{"formula": "YHfN", "sg": "P-6m2", "xc": "r²SCAN", "magnetic moment per formula unit [μB]": 0.00}
{"formula": "TiTaC", "sg": "I41md, no. 109", "xc": "r²SCAN", "magnetic moment per formula unit [μB]": 0.00}
{"formula": "Ce4Si2O7Se3", "sg": "I41/amd, no. 141", "xc": "r²SCAN", "magnetic moment per formula unit [μB]": 0.00}
{"formula": "Co5Cu3", "sg": "R-3m, no. 166", "xc": "r²SCAN", "remark": "another spin order may be lower", "magnetic moment per formula unit [μB]": 9.13}
{"formula": "Hg4Te3S", "sg": "P-4m2, no. 115", "xc": "r²SCAN", "magnetic moment per formula unit [μB]": 0.00}
{"formula": "alpha-Ti2O3", "xc": "optB88-vdW", "magnetic moment per formula unit [μB]": 0.00}
{"formula": "KRhCd3", "sg": "Imma, no. 74", "xc": "r²SCAN", "magnetic moment per formula unit [μB]": 0.00}
{"formula": "ScAu2GaSi", "sg": "I4mm, no. 107", "xc": "r²SCAN", "magnetic moment per formula unit [μB]": 0.00}
{"formula": "CdIn2GeN4", "sg": "I-42m", "xc": "r2SCAN+rVV10", "magnetic moment per formula unit [μB]": 0.00}
{"formula": "LaMgGeSi", "sg": "I41/amd, no. 141", "xc": "r²SCAN", "magnetic moment per formula unit [μB]": 0.00}
{"formula": "BaAc2PtO5", "sg": "Pnma, no. 62", "xc": "r²SCAN", "magnetic moment per formula unit [μB]": 0.00}
{"formula": "3R-NbS2", "xc": "r2SCAN+rVV10", "magnetic moment per formula unit [μB]": 0.00}